Calculated properties

r²SCAN+rVV10 run on monoclinic Cs6Cd2O5 (C2/m) finished: unit-cell volume = 695.8 Å³, number of atoms in the cell = 26
optB86b-vdW run on CsLiCdO2 (P3m1) finished: unit cell volume (5 atoms) = 84.92 Å³